When CaLa2Ga3 (P4/mmm) (+2.4% uniaxial strain along [001], other dimensions held) is calculated with BEEF-vdW, the density of states within about 0.2 eV of the Fermi level is 0.834 states/eV per atom, the energy relative to the unstrained cell is 2.284 meV/atom and the uniaxial stress, positive in tension is 1.325 GPa.

When InBN2 (P-6m2) (on the lattice of GaBN2) is calculated with rev-vdW-DF2, the density of states within about 0.2 eV of the Fermi level is 0.202 states/eV per atom and the mean Fermi velocity is 3.990 10⁵ m/s.

We ran HSE06 on PdOsP (F-43m) (on the lattice of OsPdAs) and found that its density of states within about 0.2 eV of the Fermi level is 0.339 states/eV per atom and its mean Fermi velocity is 9.048 10⁵ m/s.

We ran PBEsol on L21 SnRh2Mn and found that its density of states within about 0.2 eV of the Fermi level is 0.517 states/eV per atom, its mean Fermi velocity is 4.137 10⁵ m/s, its spin polarisation near the Fermi level is 2.63 % and its largest spin moment on one atom is 3.814 μB.

We ran r2SCAN on Zn3CuAu2Sc3(10-10) surface (P-62m) (12.2 Å film) and found that its density of states within about 0.2 eV of the Fermi level is 0.735 states/eV per atom.

When RuTiSi (P-62m) is calculated with M11-L, the density of states within about 0.2 eV of the Fermi level is 0.645 states/eV per atom.

When Al3MnSc3Si2(10-10) surface (P-62m) (17.1 Å film) is calculated with HSE06 (remark: not the ground state), the density of states within about 0.2 eV of the Fermi level is 0.368 states/eV per atom, the spin polarisation near the Fermi level is -28.07 % and the largest spin moment on one atom is 3.520 μB.

We ran PBEsol on Cr5Ta3 (Cmmm) (+3% uniaxial strain along [010]) and found that its density of states within about 0.2 eV of the Fermi level is 0.677 states/eV per atom, its energy relative to the unstrained cell is 7.377 meV/atom and its uniaxial stress, positive in tension is 5.820 GPa.

When Fe7Rh (Fm-3m) (on the lattice of RhNi7) is calculated with PBEsol, the density of states within about 0.2 eV of the Fermi level is 1.643 states/eV per atom, the spin polarisation near the Fermi level is 14.86 % and the largest spin moment on one atom is 1.149 μB.

When La4Ag3Au (P4/mmm) (at 2 GPa) is calculated with r2SCAN, the density of states within about 0.2 eV of the Fermi level is 0.893 states/eV per atom.

When MoTi3C3N (Amm2) is calculated with r2SCAN, the density of states within about 0.2 eV of the Fermi level is 0.363 states/eV per atom.

When Cr2GdGe2 (I4/mmm) is calculated with PBEsol, the density of states within about 0.2 eV of the Fermi level is 0.526 states/eV per atom, the spin polarisation near the Fermi level is -10.02 %, the shear modulus (Hill average) is 35.78 GPa, the Young's modulus (Hill average) is 96.57 GPa, the largest spin moment on one atom is 6.979 μB and the Poisson's ratio (Hill average) is 0.350.

We ran vdW-DF-cx on SrMgPt2Si2 (P-3m1) and found that its density of states within about 0.2 eV of the Fermi level is 0.388 states/eV per atom.

When MnCrV4 (P4/mmm) is calculated with PBEsol, the density of states within about 0.2 eV of the Fermi level is 0.855 states/eV per atom.

We ran r2SCAN on Ni2RhCo7 (P3m1) and found that its density of states within about 0.2 eV of the Fermi level is 0.768 states/eV per atom, its spin polarisation near the Fermi level is -60.74 % and its largest spin moment on one atom is 1.973 μB.

When Ni3Ca2P4 (P-4m2) is calculated with LDA, the density of states within about 0.2 eV of the Fermi level is 0.426 states/eV per atom.

We ran r2SCAN+rVV10 on Zr2TiSe3Te3 (P3m1) and found that its density of states within about 0.2 eV of the Fermi level is 0.336 states/eV per atom.

When In2GaAlSb4 (P3m1) is calculated with WC, the density of states within about 0.2 eV of the Fermi level is 0.034 states/eV per atom.

We ran SCAN on NiPt3Fe4 (Pmmm) and found that its density of states within about 0.2 eV of the Fermi level is 0.577 states/eV per atom, its spin polarisation near the Fermi level is -48.99 % and its largest spin moment on one atom is 3.180 μB.

When fcc Ir (Fm-3m) is calculated with HSE06, the density of states within about 0.2 eV of the Fermi level is 0.721 states/eV per atom and the mean Fermi velocity is 9.563 10⁵ m/s.

When a thin film exposing the (101) face of Al4Cr (about 12 Å thick ({215} on the underlying tetragonal axes), with In for the outermost Al) is calculated with rMS-RPBEl, the density of states within about 0.2 eV of the Fermi level is 0.485 states/eV per atom, the spin polarisation near the Fermi level is -13.13 % and the largest spin moment on one atom is 2.909 μB.

When YRuPO (P4/nmm) is calculated with MS-B86bl, the density of states within about 0.2 eV of the Fermi level is 0.295 states/eV per atom.

We ran MS1 on Ir4Ti4Zr5(101) surface (I4/m) (4.0 Å film) and found that its density of states within about 0.2 eV of the Fermi level is 1.156 states/eV per atom.

When SrIrGe2 (R-3m) (on the lattice of SrNiGe2) is calculated with HISS+SOC, the density of states within about 0.2 eV of the Fermi level is 0.357 states/eV per atom and the mean Fermi velocity is 5.531 10⁵ m/s.